Simulation summary

## Sn2VSe6 (R-3, no. 148)
LDA results
remark: not the ground state; doubtful
density of states N(E) averaged over approximately EF ± 0.2 eV: 0.504 states/eV per atom

## Ga12Zn2Ag5 (C2/m, no. 12)
r²SCAN results
density of states at the Fermi energy: 0.28 per eV per atom

## PtNiLa3 (P2_1/m, no. 11)
r²SCAN results
Ni–Ni nearest-neighbor distance: 2.47 angstrom
minimum La–Ni interatomic distance: 2.75 angstrom
minimum La–Pt interatomic distance: 2.98 angstrom

## Sn2CoTb (P2_1/m, no. 11)
r²SCAN results
remark: 4f moments left out
maximum magnetic moment on an individual atom: 1.12 Bohr magnetons
μ_0M_s: 0.00 T
spin polarization ratio at the Fermi energy (absolute value): 0.00 %
magnetic energy difference ΔE = E_other − EFM (lowest-energy other order): -60 meV per magnetic atom

## PtRb2P2 (Cmcm, no. 63)
SCAN results
remark: doubtful: it includes the strain energy of another functional's geometry
ΔEf: -0.66 eV atom⁻¹

## Ga2RhSc3 (P4/mmm, no. 123)
r²SCAN results
bulk elastic modulus: 101 GPa

## Al8Fe4Sc (I4/mmm, no. 139)
r²SCAN results
vibrational Helmholtz free energy at 50 K: 48 meV per atom
vibrational Helmholtz free energy at 100 K: 47 meV per atom
vibrational Helmholtz free energy at 200 K: 37 meV per atom
vibrational Helmholtz free energy at 298 K: 18 meV per atom
vibrational Helmholtz free energy at 600 K: -81 meV per atom
vibrational Helmholtz free energy at 1000 K: -270 meV per atom

## Zn7PtSr2 (P-4m2, no. 115)
r²SCAN results
reflectivity for light of wavelength 450 nm: 60 %
reflectivity for light of wavelength 550 nm: 72 %
reflectivity for light of wavelength 633 nm: 75 %
reflectivity for light of wavelength 650 nm: 76 %

## IrNiZr (P6_3/mmc, no. 194)
r²SCAN results
unscreened free-carrier plasma energy ħω_p: 4.44 eV
smallest principal value of unscreened ħω_p: 4.18 eV
solar absorptivity of the opaque material: 45 %
daylight transmittance of a 10 nm film: 21 %
⟨ε2^inter⟩ (800–2500 nm): 25

## Bi2Y6SbTe3 (C2/m, no. 12)
r²SCAN+rVV10 results
ε2^inter(3 eV): 9.2
ε2^inter(5 eV): 9.9

## L12 Ni3Sn (Pm-3m), -1.5% biaxial strain in the (001) plane
r²SCAN results
min. optical phonon freq. at Γ (imag. as negative): 143.7 cm^-1

## ZnTi2Se4 (Fd-3m)
r²SCAN results
average partial charge on zinc by Bader partitioning: 0.84 e
average partial charge on titanium by Bader partitioning: 1.62 e
average partial charge on selenium by Bader partitioning: -1.02 e

## RuY6O12 (R-3, no. 148), for T = 300 K
r²SCAN results
50% quantile of the κL-weighted phonon frequency distribution: 59 cm^-1
90% quantile of the κL-weighted phonon frequency distribution: 180 cm^-1

## Lu2N (P6_3mc, no. 186)
PET-OMat-S (machine-learned potential) results
ΔEf: -1.16 eV atom⁻¹

## InZn5Ba5 (P-6m2, no. 187)
r²SCAN results
density of states at the Fermi energy: 0.67 per eV per atom

## fcc Ca (Fm-3m)
r²SCAN results
bulk elastic modulus: 18 GPa
observed: bulk modulus = 17.2 GPa

## C9H13ClNO2P (P-1, no. 2)
r²SCAN+rVV10 shifted to the HSE06 gap results
lowest photon energy with direct absorption coefficient α_dir ≥ 1 μm⁻¹: 5.41 eV
calculated absorption edge offset above Eg: 0.19 eV
lowest photon energy with direct absorption coefficient α_dir ≥ 10 μm⁻¹: 5.45 eV
optical absorption coefficient for vertical transitions at a wavelength of 589 nm: 0.00 per μm
photovoltaic efficiency limit of a 0.5 μm film from direct optical transitions: 0.0 %

## InPdY (P-62m, no. 189)
r²SCAN results
Re εr at 633 nm wavelength: 1.1
imaginary relative permittivity (2nk) at 633 nm: 15

## V2Pt3 (I4/mmm)
vdW-DF3-opt2 results
density of states N(E) averaged over approximately EF ± 0.2 eV: 0.696 states/eV per atom

## TiRb3F8 (Cmcm, no. 63)
r²SCAN results
μ_0M_s: 0.051 T

## PtRu2Ta3 (Cmmm, no. 65)
r²SCAN results
wavelength of the reflectance dip: 670 nm
reflectivity at the bottom of the spectral dip: 52 %

## CuBi2SbO6 (P2_1/c, no. 14), interstitial H atom (H_i)
r²SCAN with HSE06 band edges results
(+1/−1) defect level above the top of the valence band: 2.11 eV
(+1/−1) defect level below the bottom of the conduction band: 0.76 eV

## InBaAsO (Pmc2_1, no. 26)
r²SCAN with spin–orbit coupling results
remark: The undoped crystal's own electrons and holes change the coefficient by 10 μV/K or more up to 10¹⁸ per cm³ at 600 K and up to 10¹⁹ at 900 K, and the second set's often at heavier doping and lower temperature too. Those values hang on the gap, and on giving electrons and holes the same relaxation time. r2SCAN usually makes a gap too narrow. HSE06 gives these bands a gap of 1.08 eV
intrinsic Seebeck coefficient at 600 K: -216 μV K⁻¹
intrinsic Seebeck coefficient at 900 K: -154 μV K⁻¹

## monoclinic InSe
r²SCAN with spin–orbit coupling results
SOC-induced valence-band spin splitting: 0.00 meV
valence-band spin-splitting constant: 0.00 eV Å
SOC-induced conduction-band spin splitting: 0.00 meV
spin-splitting coefficient αCB: 0.00 eV Å